First-principles data

Within r²SCAN, BaSe2Te (P4mm) ((001) in-plane biaxial strain of -2%) is found to have an ε⊥ (normal to the (001) plane) of 0.778 %.